formula & space group & functional & result \\
\hline
Pt2Sc3La & Pmc21 & r2SCAN & Drude plasma frequency 1.72 eV; rms band velocity at the Fermi level 2.11 ×10⁵ m/s; figure of merit ρ0λ 37.8 ×10⁻¹⁶ Ω m²; minimum plasma frequency 1.48 eV; highest plasma frequency ωp in any direction 2.06 eV; product of bulk resistivity and mean free path (ρ0λ) along the optimal axis 28.0 ×10⁻¹⁶ Ω m² \\
Sr8In2Sn & Immm & r2SCAN & Drude plasma frequency 1.77 eV; rms band velocity at the Fermi level 3.81 ×10⁵ m/s; figure of merit ρ0λ 62.1 ×10⁻¹⁶ Ω m²; minimum plasma frequency 1.23 eV; highest plasma frequency ωp in any direction 2.25 eV; product of bulk resistivity and mean free path (ρ0λ) along the optimal axis 40.8 ×10⁻¹⁶ Ω m² \\
In2Sr4Ba & R-3m & r2SCAN & Drude plasma frequency 0.77 eV; rms band velocity at the Fermi level 3.04 ×10⁵ m/s; figure of merit ρ0λ 301 ×10⁻¹⁶ Ω m²; minimum plasma frequency 0.40 eV; highest plasma frequency ωp in any direction 0.90 eV; product of bulk resistivity and mean free path (ρ0λ) along the optimal axis 237 ×10⁻¹⁶ Ω m² \\
Al14Co3Y2 & P63/mmc & r2SCAN & Drude plasma frequency 2.35 eV; rms band velocity at the Fermi level 3.11 ×10⁵ m/s; figure of merit ρ0λ 33.3 ×10⁻¹⁶ Ω m²; minimum plasma frequency 1.74 eV; highest plasma frequency ωp in any direction 3.24 eV; product of bulk resistivity and mean free path (ρ0λ) along the optimal axis 21.0 ×10⁻¹⁶ Ω m² \\
PdRh9Nb2 & P4/mmm & r2SCAN & Drude plasma frequency 4.98 eV; rms band velocity at the Fermi level 4.18 ×10⁵ m/s; figure of merit ρ0λ 9.09 ×10⁻¹⁶ Ω m²; minimum plasma frequency 4.08 eV; highest plasma frequency ωp in any direction 5.37 eV; product of bulk resistivity and mean free path (ρ0λ) along the optimal axis 7.87 ×10⁻¹⁶ Ω m² \\
Sn3Y4 & I-43d & r2SCAN & Drude plasma frequency 0.63 eV; rms band velocity at the Fermi level 2.35 ×10⁵ m/s; figure of merit ρ0λ 397 ×10⁻¹⁶ Ω m² \\
Co2RhSe6 & C2/m & r2SCAN & Drude plasma frequency 2.13 eV; rms band velocity at the Fermi level 3.74 ×10⁵ m/s; figure of merit ρ0λ 44.5 ×10⁻¹⁶ Ω m²; minimum plasma frequency 1.07 eV; highest plasma frequency ωp in any direction 2.60 eV; product of bulk resistivity and mean free path (ρ0λ) along the optimal axis 33.0 ×10⁻¹⁶ Ω m² \\
La3Al2Si4 & C2/m & r2SCAN & Drude plasma frequency 3.28 eV; rms band velocity at the Fermi level 4.60 ×10⁵ m/s; figure of merit ρ0λ 22.5 ×10⁻¹⁶ Ω m²; minimum plasma frequency 2.94 eV; highest plasma frequency ωp in any direction 3.50 eV; product of bulk resistivity and mean free path (ρ0λ) along the optimal axis 19.4 ×10⁻¹⁶ Ω m² \\
Ga2AgPt3 & P4/mmm & r2SCAN & Drude plasma frequency 6.55 eV; rms band velocity at the Fermi level 8.79 ×10⁵ m/s; figure of merit ρ0λ 11.8 ×10⁻¹⁶ Ω m²; minimum plasma frequency 6.00 eV; highest plasma frequency ωp in any direction 7.54 eV; product of bulk resistivity and mean free path (ρ0λ) along the optimal axis 9.41 ×10⁻¹⁶ Ω m² \\
Ga3Mg5 & Fmmm & r2SCAN & Drude plasma frequency 7.38 eV; rms band velocity at the Fermi level 10.8 ×10⁵ m/s; figure of merit ρ0λ 10.4 ×10⁻¹⁶ Ω m²; minimum plasma frequency 6.80 eV; highest plasma frequency ωp in any direction 7.79 eV; product of bulk resistivity and mean free path (ρ0λ) along the optimal axis 9.72 ×10⁻¹⁶ Ω m² \\
AgScLa2 & P4mm & r2SCAN & Drude plasma frequency 2.72 eV; rms band velocity at the Fermi level 3.03 ×10⁵ m/s; figure of merit ρ0λ 21.5 ×10⁻¹⁶ Ω m²; minimum plasma frequency 1.02 eV; highest plasma frequency ωp in any direction 3.26 eV; product of bulk resistivity and mean free path (ρ0λ) along the optimal axis 15.3 ×10⁻¹⁶ Ω m² \\
TiAsS & Immm & r2SCAN & Drude plasma frequency 1.45 eV; rms band velocity at the Fermi level 3.10 ×10⁵ m/s; figure of merit ρ0λ 83.4 ×10⁻¹⁶ Ω m²; minimum plasma frequency 0.71 eV; highest plasma frequency ωp in any direction 2.20 eV; product of bulk resistivity and mean free path (ρ0λ) along the optimal axis 39.1 ×10⁻¹⁶ Ω m² \\